First-principles data

triclinic stannous sulfate (No. 2) | r2SCAN+rVV10 and r2SCAN | average LO phonon energy 43 meV
Ca2La3YTe6 (C2/m) | r2SCAN+rVV10 | NN Y–Te separation 3.09 Å | NN Ca–Te separation 3.12 Å | NN La–Te separation 3.23 Å
triclinic CuC₃H₆S₃I (No. 2) | r2SCAN+rVV10 | Cu 3d orbital occupancy per atom 9.8 | barycentre of the filled part of the Cu 3d band referenced to the valence band edge Ev -1.59 eV | C 2p orbital occupancy per atom 3.3 | H 1s orbital occupancy per atom 0.6 | barycentre of the filled part of the H 1s band referenced to the valence band edge Ev -6.55 eV | S 3p orbital occupancy per atom 4.0
P-421c Pd4Se(001) on I-4 Cu2ZnSnS4(100) | r2SCAN+rVV10 | shortest interfacial contact distance 2.27 Å
tetragonal NaNiGa₂Al₄ (No. 123) | PBEsol | enthalpy of formation -0.24 eV atom⁻¹
ZrAlGe (P-62m) | PET-OMat-S (machine-learned potential) | enthalpy of formation -0.47 eV atom⁻¹
trigonal Mg₃ScZn₈ (No. 156), neutral antisite Sc on the Zn sublattice (site 4 of 4), 36 atoms per supercell | r2SCAN | electronic DOS in a window of about ±0.4 eV centered on the Fermi energy 0.355 states/eV per atom
orthorhombic ZrSn₂ (No. 70), (111) surface plane, Sn-terminated, with Sn and Zr beneath | r2SCAN | work function 4.23 eV
monoclinic Na₂Ba₂B₁₀O₁₇(OH)₂ (No. 5), p-type carriers | HSE06 with spin–orbit coupling (remark: The holes are so heavy that they may hop rather than move in bands, which the calculation assumes) | maximum PF/τ at 300 K 3.1 ×10¹⁰ W/(m K² s) | maximum PF/τ at 600 K 2.2 ×10¹⁰ W/(m K² s) | maximum PF/τ at 900 K 1.9 ×10¹⁰ W/(m K² s)
high-pressure orthorhombic iron tetraphosphide | PBEsol | lowest optical-branch frequency at the BZ center (negative for an imaginary mode) 175.2 cm-1
cubic Hf₄BN₃ (No. 221) | r2SCAN | Fermi-level density of states 0.26 per eV per atom
tetragonal Sr₁₀FeRu₄O₂₀ (No. 87) | HSE06 | magnitude of the largest Fe magnetic moment within atomic spheres 3.96 μ_B | magnitude of the largest Ru magnetic moment within atomic spheres 1.38 μ_B | magnitude of the largest O magnetic moment within atomic spheres 0.21 μ_B
CoPt4Cu2 (Cmmm) | r2SCAN | magnetisation μ0M 0.34 T | electron spin polarisation at εF -32 %
triclinic K₂Au₂SnS₄ (No. 2) | r2SCAN+rVV10 (remark: without LO-TO splitting) | highest-frequency Γ mode without LO–TO splitting 364 cm-1
rhombohedral Er₂Rh₃Si (No. 166) | r2SCAN | atomic volume 16.8 Å3/atom
triclinic ZnAu₂(CN)₈·8H₂O (No. 2) | r2SCAN+rVV10 shifted to the HSE06 gap | index of refraction at 589 nm along a principal axis tilted 10° from a 1.50 | refractive index at 589 nm in a direction 27° from the b axis 1.67 | refractive index (589 nm, 36° from c) 1.71